| Compound | Symmetry | Functional | Formation energy relative to the convex hull [meV/atom] | Cohesive energy (E_coh) [eV atom⁻¹] | DOS at the Fermi level [per eV per atom] | γ_band [mJ/(mol K²)] | ρ_calc [g/cm^3] |
|---|---|---|---|---|---|---|---|
| tetragonal CaNi₂Ga₂B | P4/mmm, #123 | r2SCAN | 88 | 4.28 | 0.34 | 4.86 | 5.91 |
| Y3Rh4P4 | Immm | r2SCAN | 75 | 5.62 | 0.37 | 9.6 | 7.37 |